DFT results

AgMg5Ba6 [Cmmm, No. 65] was studied in r²SCAN, where its CIELAB lightness L* equals 76, its redness (a*) equals -6, its b* value equals -2 and its chroma C* equals 6. Mo6W5Sc [Immm, No. 71] was studied in r²SCAN, where its CIELAB lightness L* equals 79, its redness (a*) equals 2, its b* value equals 1 and its chroma C* equals 2. Within r²SCAN, Ru2Ag3LiO6 [C2/m, No. 12] is found to have a CIELAB lightness L* of 64, a redness (a*) of 1, a b* value of -1 and a chroma C* of 2. GaZnPt2Y [I-4m2, No. 119] was studied in r²SCAN, where its CIELAB lightness L* equals 79, its redness (a*) equals 11, its b* value equals 16 and its chroma C* equals 19. Within r²SCAN, Ga2Ag4MgCa [R-3m, No. 166] is found to have a CIELAB lightness L* of 85, a redness (a*) of 1, a b* value of 12 and a chroma C* of 12. La3Hf [I4/mmm] was studied in r²SCAN, where its CIELAB lightness L* equals 88, its redness (a*) equals -1, its b* value equals 2 and its chroma C* equals 2. Within r²SCAN, Al6PtGd2Si4 [R-3m, No. 166] is found to have a CIELAB lightness L* of 76, a redness (a*) of 2, a b* value of 3 and a chroma C* of 4. RhVNb2 [P4_2/mmc, No. 131] was studied in r²SCAN, where its CIELAB lightness L* equals 85, its redness (a*) equals 0.00, its b* value equals 1 and its chroma C* equals 1. PtSrF5 [C2/c, No. 15] was studied in r²SCAN, where its CIELAB lightness L* equals 61, its redness (a*) equals 5, its b* value equals 5 and its chroma C* equals 7. Within r²SCAN, Pd2InS3 [P-3m1] is found to have a CIELAB lightness L* of 72, a redness (a*) of 1, a b* value of -6 and a chroma C* of 6. Within r²SCAN, Zn11RhCa [C2/m, No. 12] is found to have a CIELAB lightness L* of 85, a redness (a*) of 1, a b* value of 4 and a chroma C* of 4. AlSc2Ge2 [P4/mbm, No. 127] was studied in r²SCAN, where its CIELAB lightness L* equals 78, its redness (a*) equals -1, its b* value equals -1 and its chroma C* equals 1.